Simulation summary

- AsBa4BiO (I4mm, #107): r²SCAN and r²SCAN+rVV10 optical dielectric constant 8.17, ionic dielectric constant ε_ion 17.7, index of refraction 2.86, birefringence 0.082, below-bandgap Fresnel reflectance 0.232, electronic contribution to the polarizability 41.3 Å³ per formula unit
- C22H15NOS (P-1, #2): r²SCAN+rVV10 energy above the convex hull 206 meV/atom, E_coh 5.38 eV atom⁻¹, ρ 1.46 g/cc